rhombohedral Al2O3 (0001) with a hexagonal SrCuAs (0001) overlayer / r2SCAN+rVV10 / interface separation energy: 1.54 J m-2 / shortest distance across the interface: 2.42 angstrom / potential step due to the interface dipole: 0.635 eV
Mn5 Ru1 Ti6 in Immm, #71 / r²SCAN / crystal density: 6.57 g/cm³
Y2Ir4AlSi3 in P-4m2 / r²SCAN / DOS(EF): 0.58 per eV per atom
As3 Mg4 in I-43d, #220 / r²SCAN / formation energy per atom: -0.58 eV atom⁻¹
F4 Ge1 V1 in Pmn21, #31 / r2SCAN+U / magnetic Curie temperature: 13 K / T_ord (mean field): 23 K / Curie–Weiss temperature: 23 K / spin-wave bandwidth: 7.7 meV / spin-wave stiffness: 6.5 meV Å² / magnetic exchange stiffness (Aex): 0.10 pJ/m
Pb3 Ru5 in Cmmm, #65 / GGA-PBEsol / net spin moment: 0.13 μB per atom
Ga1 Li1 Si1 in F-43m, #216, conduction-band electrons / r2SCAN+SOC (remark: The undoped crystal's own electrons and holes change the coefficient by 10 μV/K or more up to 10¹⁹ per cm³ at 600 K and up to 10²⁰ at 900 K, and the second set's often at heavier doping and lower temperature too. Those values, of which some even have their sign reversed, hang on the gap, and on giving electrons and holes the same relaxation time. r2SCAN usually makes a gap too narrow. HSE06 gives these bands a gap of 0.54 eV) / maximum power factor per unit relaxation time (PF/τ) at 300 K: 13 ×10¹⁰ W/(m K² s) / maximum power factor per unit relaxation time (PF/τ) at 600 K: 47 ×10¹⁰ W/(m K² s) / maximum power factor per unit relaxation time (PF/τ) at 900 K: 110 ×10¹⁰ W/(m K² s)
Bi1 Sn4 in R-3m, #166, 119Sn nuclear gamma resonance (NGR) spectrum / r2SCAN+rVV10 / ⟨δ⟩ relative to CaSnO3 or SnO2: 2.97 mm/s